Simulation summary

1. tetragonal Sn2Hf2Sc2N [I4/mmm, #139]: r²SCAN reflectivity for light of wavelength 450 nm 45 %, reflectivity for light of wavelength 550 nm 49 %, reflectivity for light of wavelength 633 nm 46 %, reflectivity for light of wavelength 650 nm 45 %
2. tetragonal CoFe4V [P4/mmm, #123]: r²SCAN reflectivity for light of wavelength 450 nm 53 %, reflectivity for light of wavelength 550 nm 53 %, reflectivity for light of wavelength 633 nm 54 %, reflectivity for light of wavelength 650 nm 54 %
3. tetragonal PdIr2Mg2Sc5 [P4/mbm, #127]: r²SCAN reflectivity for light of wavelength 450 nm 45 %, reflectivity for light of wavelength 550 nm 51 %, reflectivity for light of wavelength 633 nm 57 %, reflectivity for light of wavelength 650 nm 58 %
4. anilite Cu7S4: r²SCAN reflectivity for light of wavelength 450 nm 35 %, reflectivity for light of wavelength 550 nm 30 %, reflectivity for light of wavelength 633 nm 27 %, reflectivity for light of wavelength 650 nm 26 %
5. orthorhombic AuCuPdMg [Pmmm, #47]: r²SCAN reflectivity for light of wavelength 450 nm 54 %, reflectivity for light of wavelength 550 nm 61 %, reflectivity for light of wavelength 633 nm 70 %, reflectivity for light of wavelength 650 nm 71 %
6. tetragonal Au9CuMg2 [P4/mmm, #123]: r²SCAN reflectivity for light of wavelength 450 nm 50 %, reflectivity for light of wavelength 550 nm 55 %, reflectivity for light of wavelength 633 nm 84 %, reflectivity for light of wavelength 650 nm 86 %
7. trigonal AgCu2YP2 [P-3m1, #164]: r²SCAN reflectivity for light of wavelength 450 nm 39 %, reflectivity for light of wavelength 550 nm 42 %, reflectivity for light of wavelength 633 nm 50 %, reflectivity for light of wavelength 650 nm 50 %
8. LiIrSb [P4/nmm]: r²SCAN reflectivity for light of wavelength 450 nm 40 %, reflectivity for light of wavelength 550 nm 46 %, reflectivity for light of wavelength 633 nm 46 %, reflectivity for light of wavelength 650 nm 46 %
9. orthorhombic MnW2VB4 [Pmm2, #25]: r²SCAN reflectivity for light of wavelength 450 nm 49 %, reflectivity for light of wavelength 550 nm 53 %, reflectivity for light of wavelength 633 nm 55 %, reflectivity for light of wavelength 650 nm 56 %
10. rhombohedral Al4PdNiCo2 [R-3m, #166]: r²SCAN reflectivity for light of wavelength 450 nm 42 %, reflectivity for light of wavelength 550 nm 43 %, reflectivity for light of wavelength 633 nm 39 %, reflectivity for light of wavelength 650 nm 38 %
11. Sc2HfCo2 [C2/c]: r²SCAN reflectivity for light of wavelength 450 nm 52 %, reflectivity for light of wavelength 550 nm 58 %, reflectivity for light of wavelength 633 nm 57 %, reflectivity for light of wavelength 650 nm 57 %
12. tetragonal Ru3Ta [I4/mmm, #139]: r²SCAN reflectivity for light of wavelength 450 nm 62 %, reflectivity for light of wavelength 550 nm 63 %, reflectivity for light of wavelength 633 nm 63 %, reflectivity for light of wavelength 650 nm 64 %
13. monoclinic Ga4La5 [C2/m, #12]: r²SCAN reflectivity for light of wavelength 450 nm 57 %, reflectivity for light of wavelength 550 nm 58 %, reflectivity for light of wavelength 633 nm 58 %, reflectivity for light of wavelength 650 nm 58 %
14. Sr2CaPt7B2 [R-3m]: r²SCAN reflectivity for light of wavelength 450 nm 48 %, reflectivity for light of wavelength 550 nm 55 %, reflectivity for light of wavelength 633 nm 62 %, reflectivity for light of wavelength 650 nm 63 %
15. Sn4S5 [I4/m]: r2SCAN+rVV10 reflectivity for light of wavelength 450 nm 47 %, reflectivity for light of wavelength 550 nm 41 %, reflectivity for light of wavelength 633 nm 32 %, reflectivity for light of wavelength 650 nm 30 %
16. orthorhombic In2ZnLa [Cmcm, #63]: r²SCAN reflectivity for light of wavelength 450 nm 61 %, reflectivity for light of wavelength 550 nm 61 %, reflectivity for light of wavelength 633 nm 59 %, reflectivity for light of wavelength 650 nm 59 %